DFT results

compound & space group & case & functional & remark & result \\
\hline
hexagonal WCoP & P$\bar{6}$2m, No. 189 & - & PBEsol+DMFT & - & Sommerfeld coefficient 6.006 mJ/(mol K²) \\
tetragonal Ag$_{2}$CdVTe$_{4}$ & I$\bar{4}$2m, No. 121 & ε = -1.5% along [001], all other strain components zero & PBEsol+DMFT & - & Sommerfeld coefficient 31.376 mJ/(mol K²) \\
orthorhombic PtHfO$_{4}$ & Imma, No. 74 & - & first-order quasi-harmonic phonons in HSE06 (with r²SCAN's k-mesh correction) & - & mean linear thermal expansivity α$_{V}$/3 at 300 K from HSE06 3.0 10⁻⁶/K; average linear CTE (300–1000 K, HSE06) 4.5 10⁻⁶/K; HSE06-calculated mean Grüneisen constant at 300 K 0.62; (∂P/∂T)_V at 300 K (HSE06) 1.61 MPa/K; HSE06-calculated bulk modulus in the Reuss approximation at T = 300 K 177.2 GPa; heat capacity at constant pressure at 300 K by HSE06 109.2 J/(mol K) \\
tetragonal Hf$_{2}$PtAg$_{3}$ & P4mm, No. 99 & - & r2SCAN & - & E_above_hull 83 meV atom⁻¹; cohesive energy (E$_{coh}$) 4.86 eV atom⁻¹; DOS at E$_{F}$ 0.27 per eV per atom; unenhanced Sommerfeld coefficient γ 3.84 mJ/(mol K²); density 13.42 g/cm3; energy of formation including the spin-orbit interaction -0.356 eV atom⁻¹ \\
monoclinic La$_{3}$AgSn & C2/m, No. 12 & - & r2SCAN & - & E_above_hull 87 meV atom⁻¹; cohesive energy (E$_{coh}$) 4.05 eV atom⁻¹; DOS at E$_{F}$ 0.83 per eV per atom; unenhanced Sommerfeld coefficient γ 9.80 mJ/(mol K²); density 6.85 g/cm3; energy of formation including the spin-orbit interaction -0.467 eV atom⁻¹ \\
cubic Ti$_{3}$Sn & Pm$\bar{3}$m, No. 221 & - & PBEsol+DMFT & - & Sommerfeld coefficient 18.484 mJ/(mol K²) \\
melt-quenched amorphous Si$_{0.78}$Zr$_{0.22}$O$_{1.24}$N$_{0.507}$ & - & - & r²SCAN+rVV10 & a learned potential made the glass & S$_{vib}$(300 K) 1.66 k_B per atom; zero-point vibrational energy 98.5 meV atom⁻¹ \\
tetragonal Mg$_{2}$InSn & P4/mmm, No. 123 & - & r2SCAN & - & E_above_hull 82 meV atom⁻¹; cohesive energy (E$_{coh}$) 2.38 eV atom⁻¹; DOS at E$_{F}$ 0.37 per eV per atom; unenhanced Sommerfeld coefficient γ 3.44 mJ/(mol K²); density 5.08 g/cm3; energy of formation including the spin-orbit interaction -0.114 eV atom⁻¹ \\
triclinic Ag$_{4}$MnCl$_{7}$ & P1, No. 1 & - & r²SCAN+U & - & E_above_hull 23 meV atom⁻¹; DOS at E$_{F}$ 0.50 per eV per atom; unenhanced Sommerfeld coefficient γ 14.2 mJ/(mol K²); density 4.57 g/cm3 \\
orthorhombic La$_{5}$Co$_{2}$Al$_{3}$ & Cmcm, No. 63 & - & r2SCAN & - & E_above_hull 38 meV atom⁻¹; cohesive energy (E$_{coh}$) 4.27 eV atom⁻¹; DOS at E$_{F}$ 0.89 per eV per atom; unenhanced Sommerfeld coefficient γ 20.9 mJ/(mol K²); density 5.82 g/cm3 \\
rhombohedral Y$_{2}$Co$_{3}$Ni & R$\bar{3}$m, No. 166 & - & r2SCAN & - & E_above_hull 33 meV atom⁻¹; cohesive energy (E$_{coh}$) 4.69 eV atom⁻¹; DOS at E$_{F}$ 0.30 per eV per atom; unenhanced Sommerfeld coefficient γ 4.26 mJ/(mol K²); density 7.38 g/cm3 \\
hexagonal WV$_{2}$S$_{4}$Se$_{2}$ & P$\bar{6}$m2, No. 187 & lattice parameters set to WTa$_{2}$S$_{4}$Se$_{2}$ values & PBEsol+DMFT & - & Sommerfeld coefficient 31.653 mJ/(mol K²) \\